{"compound": "TaMn2 Laves phase", "method": "r2SCAN meta-GGA", "cell volume V (Z = 4) [Å³]": 171.0}
{"compound": "Ag3PS4", "space_group": "Pmn21", "method": "r2SCAN meta-GGA", "cell volume V [Å³]": 343.7, "number of atoms in the cell": 16, "volume per atom [Å³]": 21.48}
{"compound": "La4NdRu4As2P2O6", "space_group": "I4mm", "method": "r2SCAN meta-GGA", "cell volume V (Z = 2) [Å³]": 673.7, "volume per atom [Å³]": 17.73}
{"compound": "Y2FeZnC", "space_group": "P4/mmm", "method": "DFT (PBEsol)", "cell volume V (5 atoms) [Å³]": 86.90, "volume per atom [Å³]": 17.38}